DFT results

We ran rSCAN on Mg2AgGe in F-43m, #216 and found that its unit cell volume (16 atoms) is 305.1 Å³.